crystal, symmetry, system, theory, remark, result
disilicon dinitride oxide, Cmc2₁, O–H defect pair (O_{N}–Hᵢ), r²SCAN, O_N–H_i(+2) is lower with its parts further apart, metastable (+1/+2) level relative to the valence band maximum 2.49 eV
BiTi₄Hf, C2/m, -, r²SCAN, -, electronic density of states at the Fermi level N(E_F) 0.64 per eV per atom